Mn2NiP2 (P-4m2) was studied in DFT (r2SCAN), where its unit cell volume (Z = 1) equals 67.85 Å³. rhombohedral Zn2HfTiO6 (R3) was studied in DFT (r2SCAN), where its unit cell volume (hexagonal axes) equals 325.6 Å³ and its number of atoms in the cell equals 30. Within PET-MAD-S 1.6 (machine-learned potential), tetragonal RbF2 (I4/mmm) is found to have a unit cell volume (Z = 2) of 114.7 Å³ and a volume per atom of 19.11 Å³. rhombohedral Bi2Se3 was studied in PBE+D3(BJ), where its unit cell volume (hexagonal axes) equals 421.4 Å³ and its number of atoms in the cell equals 15. monoclinic Te (C2/m) was studied in PBE+D3(BJ) (remark: doubtful: it relaxed to a cell whose proportions differ from the given one's by over 8%), where its unit cell volume (6 atoms) equals 190.5 Å³ and its volume per atom equals 31.75 Å³. Within MACE-MPA-0 (machine-learned potential), rhombohedral Sb3As (R-3m) is found to have a unit cell volume (hexagonal axes, 24 atoms) of 720.8 Å³. Within r2SCAN+U, Cu3TiO4 (P2/m) is found to have a unit cell volume (Z = 1) of 91.76 Å³ and a volume per atom of 11.47 Å³. cubic Ag4CdIn (F-43m) was studied in DFT (r2SCAN), where its unit cell volume (Z = 4) equals 472.3 Å³. Within DFT (r2SCAN), Na2In2S3Te (C2) is found to have a unit cell volume of 462.0 Å³ and a number of formula units Z of 2. cubic MgPtPdSi (F-43m) was studied in hybrid DFT (HSE06), where its unit cell volume equals 230.7 Å³ and its number of atoms in the cell equals 16. trigonal Zr4V2C3 (P31m) was studied in HISS, where its unit cell volume equals 132.5 Å³ and its number of atoms in the cell equals 9. Within r2SCAN+D3(BJ), orthorhombic HoSI (Pmmn) is found to have a unit cell volume of 203.1 Å³ and a number of formula units Z of 2.